Computed values

Compound  Symmetry  Case  Theory  Result
MgAg2Ga3  Cmmm  -  r2SCAN  small-sphere absorption in water over the 400–700 nm range 8.4 μm²/μm³; small-sphere absorption in water over the 700–1350 nm range 1.5 μm²/μm³
Ti$_3$HfC$_2$Se$_2$  P3m1  -  r2SCAN  calculated band gap 0.00 eV
Tl$_4$K$_3$I$_8$  C2/m  -  r2SCAN+rVV10  Tl-6s N(E$_F$) per eV per Tl atom 0.15; Tl-6p N(E$_F$) per eV per Tl atom 0.002; I-5p N(E$_F$) per eV per I atom 0.17
Rh$_8$W  I4/mmm  -  r2SCAN  imaginary dielectric function ε$_2$ (interband only) at 3 eV 23; imaginary dielectric function ε$_2$ (interband only) at 5 eV 5.7
monoclinic Y4SiSbTe2  P2/m, no. 10  -  r2SCAN+rVV10  electronic DOS at the Fermi energy 0.26 per eV per atom
L12 Ir$_3$Zr  Pm-3m  under 2 GPa  LDA  average DOS within approximately ±0.2 eV of the Fermi level 0.663 states/eV per atom; average v$_F$ 5.416 10⁵ m/s; isotropic shear modulus μ (Hill approximation) 176.4 GPa; VRH-averaged elastic modulus E 447.7 GPa; C$_{11}$ 477.7 GPa; C$_{12}$ 245.4 GPa
Bi$_2$Zr  C2/m  -  r2SCAN+rVV10  cell volume per atom 27.3 Å³ per atom
NdIrSi  P213  (110) surface, ending in half a plane of Nd over NdIrSi  r2SCAN  γ$_{surf}$ 1.52 J m-2
AlPd$_2$Hf$_2$Sb  I-42d  Sn at the Sb position  HSE06  acceptor ionization energy (0/-) 0.05 eV; charge-state transition level (0/-) under the CBM 0.64 eV
AuAsTe$_4$  C2/m  -  r2SCAN+rVV10  bulk resistivity times mean free path along the axis where the product is largest 12.4 ×10⁻¹⁶ Ω m²
YSn5  Pmmn  -  r2SCAN  Y-4d N(E$_F$) per eV per Y atom 0.62; Sn-5s N(E$_F$) per eV per Sn atom 0.066; Sn-5p N(E$_F$) per eV per Sn atom 0.33
TaInBa$_4$O$_8$  Cmmm  -  HSE06  calculated minimum direct band gap 5.02 eV; crystal density 7.00 g/cm3; energy relative to competing phases -35 meV/atom
Ga$_4$Fe$_{10}$V$_5$Si  I4/m  double counting: fixed, bands: pbesol, kelvin: 600  PBEsol+DMFT at 600 K with a fixed double counting  magnetic-ion character at the poorer band edge in DMFT, set to 0 if gapless or if a wide band determines the gap 0.00 %; average long-lived magnetic moment of the Fe atoms from DMFT 0.28 Bohr magnetons
Cr$_2$MnZnO$_6$  R3  -  r2SCAN+U  elastic stiffness constant C$_{15}$ -7.0 GPa
AlPt$_2$Mn$_2$  I4/mmm  -  r2SCAN  crystal density 11.90 g/cm3; energy relative to competing phases 91 meV/atom; cohesive energy 4.99 eV atom⁻¹; electronic DOS g(E$_F$) 0.37 per eV per atom
W$_2$CuSmO$_8$  P-1  -  HSE06  electronic part of the relative permittivity (ε$_{el}$) 4.34; refr. index 2.08; birefringence 0.163; below-bandgap Fresnel reflectance 0.123; electronic contribution to the polarizability 19.6 Å³ per formula unit
PtRbF$_6$  P-1  -  r2SCAN  magnetic moment per atom 0.12 μB per atom
UTl$_2$CsCl$_6$  R3  -  r2SCAN+U  magnetic moment per atom 0.30 μB per atom
CoMgSi$_2$  Cmcm  -  r2SCAN  elastic shear modulus 34 GPa; modulus of elasticity in tension 93 GPa
Co(BF4)2  C2/c  -  HSE06  electronic part of the relative permittivity (ε$_{el}$) 1.91; refr. index 1.38; birefringence 0.047; below-bandgap Fresnel reflectance 0.026; electronic contribution to the polarizability 6.91 Å³ per formula unit
SrFeB  P4/nmm  -  r2SCAN+rVV10  imaginary dielectric function ε$_2$ (interband only) at 0.5 eV 13; imaginary dielectric function ε$_2$ (interband only) at 0.75 eV 29; imaginary dielectric function ε$_2$ (interband only) at 1 eV 17; imaginary dielectric function ε$_2$ (interband only) at 1.25 eV 13; imaginary dielectric function ε$_2$ (interband only) at 1.5 eV 12; imaginary dielectric function ε$_2$ (interband only) at 2 eV 8.7
Bi$_3$RbS$_5$  Pnma  temp. 300 K  r2SCAN+rVV10  phononic part of the thermal conductivity for heat flow along the crystallographic a axis 0.47 W/mK; lattice thermal conductivity along [010] 1.6 W/mK; κ$_L$,c 0.47 W/mK
C$_{18}$H$_{10}$Br$_2$N$_2$O$_4$  P2$_1$/c  -  r2SCAN+rVV10  conduction-band effective mass along b 2.2 m_0
YPtGa  Pnma  -  r2SCAN  elastic shear modulus 33.8 GPa; modulus of elasticity in tension 92.8 GPa; Poisson's ratio (μ) 0.37; crystal density 10.1 g/cm3; bulk modulus −V(∂P/∂V) 120 GPa; universal anisotropic index 1.2
MgCaBa$_2$N$_8$  C2  -  PBEsol  cell volume per atom 15.5 Å³ per atom
GeGa$_4$STe$_6$  P-3m1  -  LDA  average DOS within approximately ±0.4 eV of the Fermi level 0.443 states/eV per atom
InPt$_4$Rh$_4$  I4/mmm  -  r2SCAN  electronic DOS at the Fermi energy 1.29 per eV per atom
MgCaOS  Pca2$_1$  -  r2SCAN  Mg NQCC (absolute value) 13.1 MHz; highest Mg NQR frequency 3.92 MHz; principal EFG component V$_{zz}$ at the O site 1.03 ×10²¹ V/m²; electric field gradient asymmetry η at the oxygen nucleus 0.70; O NQCC (absolute value) 0.635 MHz; highest O NQR frequency 0.177 MHz
Sc$_2$YTe  Cmcm  (010)-oriented surface  r2SCAN+rVV10  workfunction 3.75 eV
Ba2CuGe3  Fmmm  -  r2SCAN  ⟨V$_{Bader}$⟩(Ba) 28.2 Å³; ⟨V$_{Bader}$⟩(Cu) 20.5 Å³; ⟨V$_{Bader}$⟩(Ge) 27.7 Å³
UNaCl$_5$  C2/c  -  HSE06  calculated minimum direct band gap 3.35 eV
Ga$_4$CoRu$_3$La$_2$  P-4m2  -  r2SCAN  average DOS within approximately ±0.2 eV of the Fermi level 0.451 states/eV per atom; isotropic shear modulus μ (Hill approximation) 29.58 GPa; VRH-averaged elastic modulus E 81.48 GPa; C$_{11}$ 166.4 GPa; C$_{12}$ 91.68 GPa; C$_{13}$ 85.17 GPa